Calculated properties

## Zr4C2SbP (P-6m2)
DFT-r2SCAN results
DOS(EF) (with SOC): 0.54 per eV per atom

## Li6CdTl5 (Immm)
DFT-r2SCAN results
DOS(EF) (with SOC): 0.31 per eV per atom

## Ca4SiSb (P4/mmm)
DFT-r2SCAN results
DOS(EF) (with SOC): 0.44 per eV per atom

## orthorhombic ZrSc3Sb4 (Cmmm)
r2SCAN+rVV10 results
DOS(EF) (with SOC): 0.31 per eV per atom

## orthorhombic La3Sb2Se (Fddd)
r2SCAN+rVV10 results
DOS(EF) (with SOC): 0.34 per eV per atom

## tetragonal Ga3Ir4MnY2 (P-4m2)
DFT-r2SCAN results
DOS(EF) (with SOC): 0.39 per eV per atom

## cubic Cu4PdTa (F-43m)
DFT-r2SCAN results
DOS(EF) (with SOC): 0.66 per eV per atom

## triclinic Ga2CuPt (P-1)
DFT-r2SCAN results
DOS(EF) (with SOC): 0.28 per eV per atom

## monoclinic PtPdFe (C2/c)
DFT-r2SCAN results
DOS(EF) (with SOC): 0.50 per eV per atom

## tetragonal Ru2MnTa (P4/mmm)
DFT-r2SCAN results
DOS(EF) (with SOC): 0.44 per eV per atom
cohesive energy with SOC: 6.12 eV atom⁻¹

## tetragonal BiAl2La5 (I4/mcm)
DFT-r2SCAN results
DOS(EF) (with SOC): 0.84 per eV per atom

## tetragonal CuPt4 (I4/m)
DFT-r2SCAN results
DOS(EF) (with SOC): 1.18 per eV per atom
cohesive energy with SOC: 4.98 eV atom⁻¹

## hexagonal In3Cu2IrMg3 (P-62m)
DFT-r2SCAN results
DOS(EF) (with SOC): 0.31 per eV per atom

## rhombohedral Ir3ScGe7 (R-3c)
DFT-r2SCAN results
DOS(EF) (with SOC): 0.08 per eV per atom

## hexagonal Ga3IrSc2 (P6_3/mmc)
DFT-r2SCAN results
DOS(EF) (with SOC): 0.19 per eV per atom

## hexagonal SnPt2Y (P6_3/mmc)
DFT-r2SCAN results
DOS(EF) (with SOC): 0.45 per eV per atom

## tetragonal ordered CaMg0.5Zn1.5Sn2 (P-4m2)
DFT-r2SCAN results
DOS(EF) (with SOC): 0.20 per eV per atom

## tetragonal Pt3Pd4Ni (I4/mmm)
DFT-r2SCAN results
DOS(EF) (with SOC): 1.11 per eV per atom

## monoclinic Ir3Rh3Y2B4 (P2/m)
DFT-r2SCAN results
DOS(EF) (with SOC): 0.34 per eV per atom
cohesive energy with SOC: 6.42 eV atom⁻¹

## tetragonal SnIn4ZrMg2 (I4/mmm)
DFT-r2SCAN results
DOS(EF) (with SOC): 0.52 per eV per atom

## tetragonal InAu2Ca3 (P4/mmm)
DFT-r2SCAN results
DOS(EF) (with SOC): 0.56 per eV per atom

## Y4GeTe4 (C2/m)
r2SCAN+rVV10 results
DOS(EF) (with SOC): 0.03 per eV per atom

## cubic Ga6Ir7Y4 (Im-3m)
DFT-r2SCAN results
DOS(EF) (with SOC): 0.43 per eV per atom

## Ba2HoReO6 (Fm-3m)
DFT-r2SCAN results
remark: 4f levels left out
DOS(EF) (with SOC): 0.29 per eV per atom

## rhombohedral PtSi (R-3m)
DFT-r2SCAN results
DOS(EF) (with SOC): 0.28 per eV per atom
cohesive energy with SOC: 5.51 eV atom⁻¹

## tetragonal Ga3AuPt4Ba2 (P-4m2)
DFT-r2SCAN results
DOS(EF) (with SOC): 0.43 per eV per atom

## orthorhombic Au3Ba6F (Cmc2_1)
DFT-r2SCAN results
DOS(EF) (with SOC): 0.86 per eV per atom

## Bi7Sb5 (Cm)
r2SCAN+rVV10 results
DOS(EF) (with SOC): 0.03 per eV per atom

## monoclinic ZnPt3Ba3 (C2/m)
DFT-r2SCAN results
DOS(EF) (with SOC): 0.36 per eV per atom

## tetragonal Fr3PoF8 (I-42m)
DFT-r2SCAN results
DOS(EF) (with SOC): 0.05 per eV per atom

## monoclinic Ta3ULi2N6 (C2/m)
DFT-r2SCAN results
DOS(EF) (with SOC): 0.28 per eV per atom

## trigonal CuIr2 (P-3m1)
DFT-r2SCAN results
DOS(EF) (with SOC): 0.70 per eV per atom
cohesive energy with SOC: 5.50 eV atom⁻¹